First-principles data

W2Ta5 (space group R-3m); PET-MAD-S 1.6 (machine-learned potential); cell volume (hexagonal axes): 364.7 Å³; number of atoms in the cell: 21
Pt2MgSc2 (space group Immm); r2SCAN; unit cell volume (Z = 2): 188.2 Å³
V2Nb3HfN6 (space group P3m1); PET-OMAD-S (machine-learned potential); volume of the conventional unit cell: 118.9 Å³; number of atoms in the cell: 12; volume per atom: 9.912 Å³
AlMg14CuO16 (space group Pmmm); r2SCAN; unit cell volume: 297.3 Å³; number of atoms in the cell: 32; volume per atom: 9.290 Å³
V2PtSi2 (space group Immm); PBEsol; cell volume (Z = 2): 135.8 Å³
FeCu2F9 (space group P-3m1); r2SCAN+U; unit cell volume (Z = 1): 160.2 Å³
Ca2Na (space group I4/mmm); PBEsol; unit cell volume: 233.6 Å³; number of formula units Z: 2; volume per atom: 38.93 Å³
HfLi2Br6 (space group P-31m); HSE06+D3; cell volume V: 221.8 Å³; number of formula units Z: 1
Ba3Ga3Si2TaO14 (space group P321); LDA; unit-cell volume (Z = 1): 318.5 Å³
In2AgNi (space group P-3m1); PBEsol; unit cell volume (Z = 1): 77.84 Å³; volume per atom: 19.46 Å³
ZnCd2Cl6 (space group C2/m); optB88-vdW; unit cell volume: 416.4 Å³; number of formula units Z: 2
Bi2Sr4Sb (space group I-42d); r2SCAN+rVV10; unit cell volume (Z = 4): 1015 Å³; volume per atom: 36.25 Å³
Mo7GaSi15AsO48 (space group P1); r2SCAN+U; unit cell volume: 855.4 Å³; number of atoms in the cell: 72; volume per atom: 11.88 Å³
MgNb2Ir3 (space group P4/mmm); AM05; unit-cell volume: 92.50 Å³; number of atoms in the cell: 6; volume per atom: 15.42 Å³
FeF2 (space group P-31m); r2SCAN+U+rVV10; volume of the unit cell (9 atoms): 106.9 Å³
UTlNaF6 (space group P-31c); r2SCAN+U; volume of the unit cell (Z = 2): 363.4 Å³; volume per atom: 20.19 Å³
CdZn3S2Se2 (space group R3m); r2SCAN+D3(BJ); unit cell volume (hexagonal axes, 24 atoms): 532.4 Å³; volume per atom: 22.18 Å³
ZrHfPbBaO6 (space group Cm); PBEsol; unit cell volume (Z = 2): 287.0 Å³
Ga3In2N5 (space group R3m); PET-OMat-S (machine-learned potential); unit-cell volume (hexagonal axes, 30 atoms): 403.9 Å³
Cd4Pt (space group Ccce); MS-B86bl (remark: doubtful); cell volume (20 atoms): 481.1 Å³
CaGeIn4O8 (space group R3m); r2SCAN; conventional cell volume (hexagonal axes, 42 atoms): 582.0 Å³
MnNiGe4 (space group P4/mmm); r2SCAN; unit cell volume: 94.58 Å³; number of formula units Z: 1; volume per atom: 15.76 Å³
LiNi2P2 (space group Fmmm); PBEsol; unit-cell volume (20 atoms): 252.6 Å³
Sc3Cu4Ge4 (space group Immm); r2SCAN; volume of the conventional unit cell: 346.3 Å³; number of formula units Z: 2; volume per atom: 15.74 Å³
Sn2VTi5O2 (space group Amm2); PBEsol; conventional cell volume: 287.7 Å³; number of formula units Z: 2
Mg4Ag4BiSb3 (space group P-43m); PET-OMAD-S (machine-learned potential); unit cell volume (Z = 1): 276.0 Å³; volume per atom: 23.00 Å³
SnAg2F8 (space group C2/m); r2SCAN; cell volume V: 308.2 Å³; number of atoms in the cell: 22; volume per atom: 14.01 Å³
AsPTe3 (space group Cm); PET-MAD-S 1.6+D3(BJ) (machine-learned potential); cell volume V (Z = 4): 562.7 Å³; volume per atom: 28.13 Å³
La2IBr2 (space group C2/m); r2SCAN+rVV10; cell volume V (Z = 4): 716.8 Å³; volume per atom: 35.84 Å³
Bi2GaIn (space group I-42d); PBEsol; cell volume V: 554.8 Å³; number of formula units Z: 4
PbP (space group P4/mmm); MACE-MPA-0 (machine-learned potential); cell volume V (Z = 1): 52.02 Å³
Ir6Ti2B (space group Fm-3m); r2SCAN; unit cell volume (36 atoms): 492.5 Å³